Computed values

| formula | symmetry | case | functional | remark | result | measured |
|---|---|---|---|---|---|---|
| Pd3Ag7 | C2/m, No. 12 | - | r²SCAN | - | bulk modulus 125 GPa | - |
| ordered Sr0.75Ca0.25AuAs | C2/m, No. 12 | - | SevenNet-l3i5 (machine-learned potential) | - | shear modulus (Hill average) 21.45 GPa; Young's modulus (Hill average) 56.69 GPa; highest zone-centre vibration of the computed cell 182.1 cm⁻¹; Poisson's ratio (Hill average) 0.322; longitudinal speed of sound in a polycrystal 3.252 km/s; transverse speed of sound in a polycrystal 1.668 km/s | - |
| SrMg5Sn2 | Immm, No. 71 | - | r²SCAN | - | resistivity times mean free path along worst axis 52.0 ×10⁻¹⁶ Ω m² | - |
| GaAl2As3 | Cc | Al vacancy, site 4a at 0.5 0.08 0.5 | r2SCAN with HSE06 band edges | further charges may be stable | zero phonon line (hole capture at charge 0) 1.14 eV; relaxation energy (hole capture at charge 0) 0.40 eV; mean phonon energy (hole capture at charge 0) 22 meV; lower bound on the Huang Rhys factor (hole capture at charge 0) 18.0; classical barrier to nonradiative capture (hole capture at charge 0) 0.34 eV; emission peak if radiative (hole capture at charge 0) 0.74 eV | - |
| WRu3 | Pm-3m, No. 221 | - | MACE-MPA-0 (machine-learned potential) | - | formation energy -0.03 eV per atom | - |
| Er3CuSnS7 | P63 | Sn on Er's site | r2SCAN with HSE06 band edges | - | unpaired electrons outside 4f shells (charge +1) 0.00; unpaired electrons outside 4f shells (charge 0) 1; unpaired electrons outside 4f shells (charge -1) 0.00 | - |
| C6H11Cd2Cl5N2O3 | P-1, No. 2 | - | r2SCAN+rVV10 | - | energy above hull 146 meV/atom; cohesive energy 4.09 eV/atom; density 2.54 g/cm³ | - |
| K3Cu3Th2S7 | Cmcm, No. 63 | - | r²SCAN | - | lattice constant b 14.174 Å; lattice constant c 24.694 Å | - |
| WIr on GaN(10-10) | - | - | r2SCAN with HSE06 band edges | this method failed its lab check | electron barrier 1.05 eV; hole barrier 2.10 eV | - |
| Ni2Ir | P-3m1, No. 164 | - | r2SCAN+SOC | - | magnetic anisotropy constant 11.1 MJ/m³; magnetic anisotropy energy 0.85 meV per magnetic atom; magnetic anisotropy field 42 T; magnetic hardness parameter 5.57; bound on the energy product 90 kJ/m³; spin magnetisation 0.67 T | - |
| (C2H6OS)(CH2Cl2) | P-1 | - | r2SCAN+rVV10 | - | electron mass (at 3° from a) 1.0 m_e; electron mass (at 9° from the normal to the ab plane) 4.3 m_e; electron mass (at 4° from the normal to the ac plane) 11 m_e | - |
| Mg2ZnV2O8 | I-4, No. 82 | temperature: 300 | HSE06 | - | lattice thermal conductivity along c at 300 K by the Boltzmann equation in HSE06 0.92 W/(m K) | - |
| La4Zr3O12 | P1, No. 1 | Ni-on-Zr substitution, Wyck. 1a, frac. coords. 0.84 0.7 0.46, most defect-favoring growth limit | r2SCAN with HSE06 band edges | - | formation energy with Fermi level at valence band top (charge -3) 10.16 eV; formation energy with Fermi level at valence band top (charge -4) 14.96 eV | - |
| Cu6ScO8Cl | Fm-3m | - | r²SCAN | - | magnetisation 0.13 T; spin polarisation at Fermi level 99 % | - |
| LiBa4Sb3O12 | Im-3m | - | r²SCAN | - | mean Bader charge (Li) 0.92 e; mean Bader charge (Ba) 1.60 e; mean Bader charge (Sb) 2.99 e; mean Bader charge (O) -1.36 e | - |
| Zn2ZrO4 | Pbam, No. 55 | - | PBEsol | - | lowest optical phonon at the zone centre (negative if imaginary) 57.02 cm⁻¹; mean electronic relative permittivity 4.849; long-wavelength refractive index (mean over directions) 2.202 | - |
| ScAlCO | P6_3mc, No. 186 | - | r²SCAN | signs depend on the cell's orientation | ions' part of the Pockels coefficient (r33) 3.43 pm/V; ions' part of the Pockels coefficient (r51) -0.67 pm/V; ions' part of the Pockels coefficient (r13) 0.46 pm/V | - |
| cubic AlP (100) grown on rock-salt NaH (100) | - | - | r2SCAN+rVV10 with HSE06 band edges | - | valence offset (film less substrate) 1.76 eV; conduction offset (film less substrate) -0.870 eV | - |
| Ti2N (dititanium nitride) | R-3m, No. 166 | - | r²SCAN | - | nearest neighbours (Ti–N) 2.07 Å | - |
| RbAuF2 | P6_3/mmc, No. 194 | - | r2SCAN shifted to the HSE06 gap | - | refractive index at 589 nm (across c) 1.60; refractive index at 589 nm (along c) 1.57 | - |
| TaNbN | Cm, No. 8 | (001) in-plane biaxial strain of +1.5% | PET-OMAD-S (machine-learned potential) | - | energy relative to the unstrained cell 6.257 meV/atom; mean in-plane stress, positive in tension 5.023 GPa | - |
| KGaGeSe4 | I-4, No. 82 | - | r²SCAN | doubtful | mean electron effective mass 0.41 electron masses | - |
| K3CePu2Se6 | C2/m, No. 12 | - | r2SCAN+rVV10 | - | mean Bader basin volume (K) 21.6 Å³; mean Bader basin volume (Ce) 21.4 Å³; mean Bader basin volume (Pu) 21.9 Å³; mean Bader basin volume (Se) 39.1 Å³ | - |
| CuHg2GaS4 | I-42m | - | PET-OMat-S (machine-learned potential) | - | formation energy -0.34 eV per atom | - |
| FeTi3V2(PO4)6 | R3, No. 146 | - | r2SCAN+U | - | nearest neighbours (P–O) 1.48 Å; nearest neighbours (Ti–O) 1.86 Å; nearest neighbours (Fe–O) 2.01 Å; nearest neighbours (V–O) 2.15 Å | - |
| Bi2FeGaO6 | P1, No. 1 | - | r2SCAN+U, with HSE06's ε∞ | - | static dielectric constant 41.0 | - |
| Sr3Fe2O7 | I4/mmm | double counting: following, bands: pbesol, kelvin: 600 | PBEsol+DMFT at 600 K | - | magnetic ions' share of the states at the poorer edge of the gap by DMFT, taken as 0 if there is no gap or a wide band sets it 0.00 % | - |
| Pt2Ag | P-3m1, No. 164 | - | PBEsol | - | volume 15.4 Å³ per atom | - |
| SnO | Pmn21 | +2.25% shear strain between [100] and [010] | r2SCAN+rVV10 | - | lowest optical phonon at the zone centre (negative if imaginary) 103.1 cm⁻¹ | - |
| ReBr3 (rhenium tribromide) | R-3m, No. 166 | - | r2SCAN+rVV10 | - | shear modulus 8.2 GPa; Young's modulus 20.9 GPa; Poisson ratio 0.27; density 5.93 g/cm³; hydrostatic bulk modulus 12.8 GPa; universal anisotropy index 2.0 | ReBr3 (monoclinic): density 6.1 g/cm³ (298 K) |
| CeMnCl6 | C2/m | - | r2SCAN+U+rVV10 | - | energy above hull 43 meV/atom; density 3.18 g/cm³ | - |
| MgNb3O8 | Cm, No. 8 | - | r²SCAN | has imaginary modes; may be too low, without LO-TO splitting | highest phonon frequency 943 cm-1 | - |